Calculated properties

## orthorhombic Y₂Cu₃In₅ (space group No. 72)
r²SCAN results
states at the Fermi level: 0.37 per eV per atom

## Nb3Fe8Ga (space group R3m)
r²SCAN results
states at the Fermi level: 0.79 per eV per atom

## Ti2RuCu (space group P4/mmm)
r²SCAN results
states at the Fermi level: 0.97 per eV per atom

## cubic Nb₂MoMn (space group No. 225)
r²SCAN results
states at the Fermi level: 0.39 per eV per atom

## orthorhombic Sr₂AuO₃ (space group No. 71)
r²SCAN results
states at the Fermi level: 0.071 per eV per atom

## orthorhombic BaIrAs₂ (space group No. 63)
r²SCAN results
states at the Fermi level: 0.35 per eV per atom

## orthorhombic ScNiRuIn (space group No. 47)
r²SCAN results
states at the Fermi level: 0.19 per eV per atom

## orthorhombic ScRu₂GaC (space group No. 63)
r²SCAN results
states at the Fermi level: 0.42 per eV per atom

## tetragonal Ni₅GeP (space group No. 123)
r²SCAN results
states at the Fermi level: 0.59 per eV per atom

## YPd14Sn (space group P4/mmm)
r²SCAN results
states at the Fermi level: 0.96 per eV per atom

## La2AgZn6 (space group Fm-3m)
r²SCAN results
states at the Fermi level: 0.82 per eV per atom

## monoclinic Sc₆AsS₅ (space group No. 12)
r²SCAN results
states at the Fermi level: 0.50 per eV per atom